First-principles data

ZnInBi [F-43m] was studied in HSE06 hybrid DFT, where its calculated electronic band gap equals 0.00 eV.